Compound	Symmetry	Functional	Result
RuS2	P4_2/mnm, tetragonal	HSE06 hybrid DFT	cell volume V 101.7 Å³; number of formula units Z 2; volume per atom 16.95 Å³
In2GaAlSb4	I-4, tetragonal	GGA-PBEsol	unit cell volume 504.9 Å³; number of formula units Z 2
GeSiC2	P-4m2	DFT-LDA	unit cell volume 43.79 Å³; number of formula units Z 1
SnSi7	P-4m2, tetragonal	GFN1-xTB (tight binding)	unit cell volume 184.3 Å³; number of formula units Z 1
CsMgCuSe2	Cmme	r2SCAN meta-GGA	unit cell volume 579.6 Å³; number of formula units Z 4
Bi4MnSi5O18	Pm, monoclinic	HSE06 hybrid DFT	volume of the conventional unit cell 395.1 Å³; number of atoms in the cell 28
rock-salt InN	Fm-3m	GFN1-xTB (tight binding)	unit cell volume (Z = 4) 114.8 Å³
SrRu2SiP	I4mm, tetragonal	r2SCAN meta-GGA	unit cell volume 180.1 Å³; number of atoms in the cell 10
ordered Mg0.75Cd0.25S	P-43m, cubic	r2SCAN+rVV10	unit cell volume 184.2 Å³; number of atoms in the cell 8
Li3Cu(C6H4O3N)4·4H2O	P1, triclinic	r2SCAN+D4	cell volume 676.8 Å³; number of atoms in the cell 72
VNbCN	R3m	GGA-PBE	cell volume (hexagonal axes, 12 atoms) 120.8 Å³; volume per atom 10.07 Å³
Ba3SnO	Imma	r2SCAN meta-GGA	unit cell volume (Z = 4) 655.0 Å³